Calculated properties

Hf4VRuN4 (Cm) was studied in PBEsol, where its volume of the unit cell (Z = 2) equals 245.1 Å³.
Within PET-OMAD-S (machine-learned potential), Nb3WMo2 (Imma) is found to have a cell volume of 393.1 Å³, a number of atoms in the cell of 24 and a volume per atom of 16.38 Å³.
ScMnGe (Pnma) was studied in PBEsol (remark: not the ground state), where its unit cell volume equals 189.8 Å³ and its number of atoms in the cell equals 12.
Within r2SCAN, HfZr2NbN (P4/mmm) is found to have a unit cell volume (5 atoms) of 90.00 Å³ and a volume per atom of 18.00 Å³.
CaLaGaSi (Amm2) was studied in vdW-DF3-opt1, where its conventional cell volume (8 atoms) equals 201.4 Å³.
Ti2C (R-3m) was studied in PET-MAD-S 1.6 (machine-learned potential), where its cell volume (hexagonal axes, 9 atoms) equals 119.4 Å³.
KAg2IrF8 (P2/m) was studied in r2SCAN, where its conventional cell volume equals 178.6 Å³ and its number of formula units Z equals 1.
Within r2SCAN, YIrSn (Pnma) is found to have a unit-cell volume of 254.5 Å³ and a number of atoms in the cell of 12.
Within PET-MAD (a learned potential that was trained on r²SCAN), at its own relaxed structure and not DFT's, D023 ZrAl3 (I4/mmm) is found to have a unit cell volume of 276.8 Å³ and a number of formula units Z of 4.
Tl2MgVF6 (Fm-3m) was studied in r²SCAN+U, where its unit cell volume equals 564.4 Å³ and its number of formula units Z equals 4.
Within HSE06, KCu2ScB2S6 (P-3) is found to have a unit-cell volume (Z = 1) of 265.9 Å³ and a volume per atom of 22.16 Å³.
Ti3NbC4 (Pm-3m) was studied in r2SCAN, where its cell volume equals 83.76 Å³ and its number of atoms in the cell equals 8.
CoCO3 (R-3c) was studied in PET-OMATPES (a learned potential that was trained on r²SCAN), at its own relaxed structure and not DFT's, where its volume of the conventional unit cell (hexagonal axes, Z = 6) equals 277.8 Å³.
Within vdW-DF2, orthorhombic BaI2 (Pnma) is found to have a volume of the unit cell of 556.2 Å³ and a number of atoms in the cell of 12.
LaGdCuTiO6 (P2_1) was studied in r²SCAN+U, where its volume of the conventional unit cell (20 atoms) equals 241.8 Å³.
EuSnI4 (C2/m) was studied in r²SCAN+rVV10, where its unit cell volume (12 atoms) equals 505.6 Å³.
Within r2SCAN, Sc4Pt2Au (R-3m) is found to have a unit cell volume (hexagonal axes) of 419.8 Å³, a number of formula units Z of 3 and a volume per atom of 19.99 Å³.
Within PET-OMAD-S (machine-learned potential), CdMg4SSe4 (Imm2) is found to have a volume of the unit cell of 515.5 Å³, a number of formula units Z of 2 and a volume per atom of 25.78 Å³.
Within LDA, AuSn2 (Fm-3m) is found to have a conventional cell volume of 289.9 Å³, a number of atoms in the cell of 12 and a volume per atom of 24.16 Å³.
Within PBEsol, Ag2GeSiTe4 (C2) is found to have a volume of the conventional unit cell of 496.8 Å³ and a number of formula units Z of 2.
Au (I4/mmm) was studied in r2SCAN, where its volume of the unit cell (2 atoms) equals 35.07 Å³ and its volume per atom equals 17.54 Å³.
Within PBEsol+D3, ordered Hg0.5Zn0.5S (R3m) is found to have a unit cell volume (hexagonal axes) of 263.8 Å³ and a number of atoms in the cell of 12.
AlSBr (P3m1) was studied in rev-vdW-DF2, where its cell volume equals 65.81 Å³ and its number of formula units Z equals 1.
Within PET-OMat-S (machine-learned potential), Ru2AlGa (P4/mmm) is found to have a cell volume V (4 atoms) of 54.83 Å³.